Simulation summary

When InGaSb2 (P3m1) is calculated with PBE+D3(BJ), the cell volume is 126.6 Å³, the number of atoms in the cell is 4 and the volume per atom is 31.65 Å³. We ran MACE-MPA-0 (machine-learned potential) on In2Ga3AlN6 (Cm) and found that its cell volume V is 308.2 Å³ and its number of formula units Z is 2. We ran r²SCAN+rVV10 on MnNi2Be (P4/mmm) and found that its cell volume (4 atoms) is 40.52 Å³. We ran revPBE+D3(BJ) on InN and found that its unit cell volume is 63.54 Å³ and its number of formula units Z is 2. We ran LDA on Ti2Co2Cu (P4/mbm) and found that its volume of the unit cell is 123.3 Å³ and its number of formula units Z is 2. When IrPd2In3 (Cmmm) is calculated with r2SCAN, the cell volume V is 413.5 Å³ and the number of formula units Z is 4. We ran r2SCAN on ThFe4Al8 (I4/mmm) and found that its cell volume V is 391.3 Å³ and its number of atoms in the cell is 26. When orthorhombic OsB2 (Pmmn) is calculated with RPBE, the unit cell volume is 56.16 Å³, the number of formula units Z is 2 and the volume per atom is 9.360 Å³. We ran PBEsol on antiperovskite Sr3NSb (Pm-3m) and found that its volume of the unit cell is 136.0 Å³ and its number of atoms in the cell is 5. We ran r2SCAN on La2Pt4InAl3 (P-4m2) and found that its cell volume (10 atoms) is 203.0 Å³ and its volume per atom is 20.30 Å³. When CaCrO2 (P4/mmm) is calculated with r²SCAN-L (remark: not the ground state), the unit cell volume (4 atoms) is 47.97 Å³ and the volume per atom is 11.99 Å³. When SiTe (P-3m1) is calculated with rev-vdW-DF2, the volume of the conventional unit cell is 111.6 Å³, the number of atoms in the cell is 4 and the volume per atom is 27.90 Å³. When Hf3MoN2 (C2) is calculated with r2SCAN, the volume of the conventional unit cell is 176.1 Å³ and the number of formula units Z is 2. We ran r2SCAN on PdPt4S5 (P42/mmc) and found that its cell volume is 374.2 Å³ and its number of formula units Z is 2. When ZnVO3 (R-3) is calculated with PBEsol, the conventional cell volume (hexagonal axes, 60 atoms) is 596.3 Å³. When NdClF2 (Cmcm) is calculated with r2SCAN, the volume of the unit cell is 279.8 Å³ and the number of atoms in the cell is 16.